Calculated properties

Q: What does r2SCAN+rVV10 give for C14H14Au2Cl2FeO2 in No. 2?
A: The E_form is -0.10 eV/atom.

Q: What does rVV10 give for the Sb_Te defect (site 1 of 4) in TiHfSe2Te2 in No. 156 (1 of 12 replaced)?
A: The DOS within ~0.4 eV of EF is 0.452 states/eV per atom.

Task: estimate the r²SCAN result for Co3Ni2Rh2 in C2/m.
Answer: minimum Ni–Ni interatomic distance 2.51 Å and first-neighbor distance r(Co–Rh) 2.52 Å

Q: What does CHGNet 0.3.0 (machine-learned potential) give for VRb2Cl3F in No. 71 (remark: not the ground state)?
A: The atomic volume is 27.2 A^3/atom.

Q: What does r2SCAN + spin-orbit coupling give for WGe2 in No. 139 (remark: The undoped crystal's own electrons and holes change the coefficient by 10 μV/K or more up to 10²¹ per cm³ at 300 K, up to 10²¹ at 600 K and up to 10²¹ at 900 K, and the second set's often at heavier doping and lower temperature too. Those values, of which some even have their sign reversed, hang on the overlap, and on giving electrons and holes the same relaxation time. HSE06 gives these bands no gap)?
A: The conductivity-to-relaxation-time ratio (undoped, a direction, 300 K) is 130 ×10¹⁸ per Ω m s, the conductivity-to-relaxation-time ratio (undoped, a direction, 600 K) is 150 ×10¹⁸ per Ω m s, the conductivity-to-relaxation-time ratio (undoped, a direction, 900 K) is 160 ×10¹⁸ per Ω m s, the undoped conductivity σ along lattice vector c divided by scattering time τ at 300 K is 220 ×10¹⁸ per Ω m s, the undoped conductivity σ along lattice vector c divided by scattering time τ at 600 K is 250 ×10¹⁸ per Ω m s and the undoped conductivity σ along lattice vector c divided by scattering time τ at 900 K is 280 ×10¹⁸ per Ω m s.

Task: estimate the r²SCAN result for SnIn3Au4Sr2 in No. 115.
Answer: 4d-projected local density of states at the Fermi level per eV per strontium atom 0.45, 5d-projected local density of states at the Fermi level per eV per gold atom 0.087, 5s-projected local density of states at the Fermi level per eV per indium atom 0.076, 5p-projected local density of states at the Fermi level per eV per indium atom 0.55, 5s-projected local density of states at the Fermi level per eV per tin atom 0.063 and 5p-projected local density of states at the Fermi level per eV per tin atom 0.33

Task: estimate the r²SCAN result for Cd2MgTl3F9 in No. 164.
Answer: E_hull 0.0 meV per atom, atomisation energy per atom 3.74 eV/atom, volumetric mass density 7.27 g/cm³ and formation energy per atom including spin-orbit coupling -2.494 eV/atom

Q: What does r²SCAN give for the (001) surface of Ge24Se5 in Imm2?
A: The surface energy per unit area is 0.31 J/m².

Q: What does r2SCAN+rVV10 give for Cs3Rb2I5 in C2/m?
A: The energy offset between the first and second valence bands is 0.00 eV.

Q: What does r2SCAN+rVV10 give for C10H8FeN4O2 in No. 2?
A: The energy offset between the first and second valence bands is 0.00 eV.

Q: What does r²SCAN give for GaAlIn2Te4 in No. 8?
A: The electron band mass is 0.39 mₑ.

Task: estimate the r²SCAN result for HgCd2 in I4/mmm.
Answer: calculated energy gap including spin-orbit interaction 0.00 eV

Task: estimate the r2SCAN+rVV10 result for Pnnm FeP2(010) on Pm-3m Ca3SnO(110).
Answer: work of separation (WoS) 1.34 J/m², shortest film–substrate distance 2.67 Å and interface dipole 3.16 eV

Q: What does HSE06 give for Ga2SiSe in No. 122 (constrained to the Ga2SiTe lattice)?
A: The calculated minimum vertical band gap is 1.182 eV.

Task: estimate the r²SCAN result for VNi6Ga in P4/mmm.
Answer: bulk modulus 222 GPa

Task: estimate the r²SCAN result for TiY8N6 in No. 148.
Answer: atomic volume 17.6 A^3/atom